First-principles data

At the LDA level, monoclinic Nb₃Ta₃PN₅ [#5] shows a conventional cell volume (24 atoms) of 271.8 Å³.

At the MACE-MPA-0 (machine-learned potential) level, trigonal Pd₂ZrO₆ [#162] shows a cell volume V (9 atoms) of 106.5 Å³.

According to r2SCAN+U, perovskite FeMn₂SbO₆ has a volume of the unit cell of 216.6 Å³ and a number of atoms in the cell of 20.

According to HSE06, SrSnO3 [Imma] has a cell volume V (Z = 4) of 263.8 Å³.

At the PET-MAD-S 1.6 (machine-learned potential) level, tetragonal Ru₂HfY [#123] shows a volume of the conventional unit cell (Z = 1) of 73.32 Å³.

At the r2SCAN level, orthorhombic Ni₆PtPdB₄ [#38] shows a unit cell volume of 227.4 Å³ and a number of formula units Z of 2.

According to PET-MAD-S 1.6 (machine-learned potential), Sc2AlN3 [Immm] has a conventional cell volume (12 atoms) of 124.2 Å³.

At the r2SCAN level, Hg [P6/mmm] shows a volume of the conventional unit cell of 81.18 Å³, a number of atoms in the cell of 3 and a volume per atom of 27.06 Å³.

At the optB88-vdW level, hexagonal TaLuN₂ [#194] shows a cell volume V (Z = 2) of 94.19 Å³ and a volume per atom of 11.77 Å³.

According to HSE06, Sc2TeO6 [P-31m] has a unit-cell volume (Z = 1) of 100.9 Å³.

According to MACE-MPA-0 (machine-learned potential), tetragonal TaBiBa₂O₆ [#123] has a unit cell volume of 163.6 Å³, a number of atoms in the cell of 10 and a volume per atom of 16.36 Å³.

At the rev-vdW-DF2 level, monoclinic Nb₃Hf₄C₇ [#12] shows a volume of the conventional unit cell (Z = 2) of 332.5 Å³.

According to r2SCAN, Ir7Co [Fm-3m] has a cell volume of 446.1 Å³, a number of formula units Z of 4 and a volume per atom of 13.94 Å³.

According to r2SCAN, hexagonal Ga₂Ni₃Ge [#191] has a volume of the conventional unit cell of 83.22 Å³ and a number of formula units Z of 1.

According to r2SCAN, tetragonal AgZrGe [#129] has a volume of the conventional unit cell of 110.6 Å³, a number of atoms in the cell of 6 and a volume per atom of 18.43 Å³.

According to OFR2, tetragonal AlAuBaGe₂ [#107] has a cell volume of 222.0 Å³ and a number of atoms in the cell of 10.

According to r2SCAN, C15 ZrCo2 [Fd-3m] has a unit cell volume of 319.8 Å³ and a number of atoms in the cell of 24.

According to PBE, tetragonal TiSnPb₂O₆ [#99] has a unit cell volume of 137.6 Å³ and a number of atoms in the cell of 10.

At the HSE06 level, rhombohedral GaAu₂PdSc₄ [#166] shows a unit cell volume (hexagonal axes) of 456.9 Å³ and a number of formula units Z of 3.

According to LDA, C40 TiSi2 [P6222] has a volume of the conventional unit cell (Z = 3) of 121.7 Å³.

According to MACE-MPA-0 (machine-learned potential), monoclinic Al₂B₂SbAs₃ [#8] has a cell volume (Z = 2) of 315.3 Å³.

According to r2SCAN, orthorhombic SnBaGe [#62] has a unit cell volume (24 atoms) of 811.9 Å³ and a volume per atom of 33.83 Å³.

According to PBE, tetragonal OsWTa₄B₄ [#128] has a volume of the conventional unit cell (20 atoms) of 242.4 Å³.

According to PBEsol, orthorhombic Pt₃ScLu₂Li₃Si₃ [#44] has a volume of the unit cell of 365.1 Å³ and a number of atoms in the cell of 24.

At the r2SCAN level, orthorhombic MoV₁₁ [#71] shows a volume of the conventional unit cell of 322.5 Å³, a number of atoms in the cell of 24 and a volume per atom of 13.44 Å³.

At the PBEsol level, tetragonal HgZnAg₂Pd₄ [#123] shows a conventional cell volume (8 atoms) of 124.1 Å³ and a volume per atom of 15.51 Å³.

According to SCAN+rVV10, orthorhombic Al₃GaN₂As₂ [#35] has a conventional cell volume (16 atoms) of 251.5 Å³.

At the r2SCAN+rVV10 level, Hg2TaBr6 [P-1] shows a unit cell volume of 540.4 Å³ and a number of atoms in the cell of 18.

At the PBEsol level, Al4P3As [Cm] shows a unit cell volume of 336.4 Å³, a number of formula units Z of 2 and a volume per atom of 21.02 Å³.

At the PBE level, rock-salt CsCl [#225] shows a volume of the conventional unit cell (8 atoms) of 352.9 Å³.

At the CHGNet 0.3.0+D3(BJ) (machine-learned potential) level, monoclinic GeO₂ [#15] shows a unit-cell volume of 354.8 Å³ and a number of atoms in the cell of 24.

At the PBE level, cubic Li₄Br₃Cl [#221] shows a cell volume V (8 atoms) of 160.1 Å³ and a volume per atom of 20.01 Å³.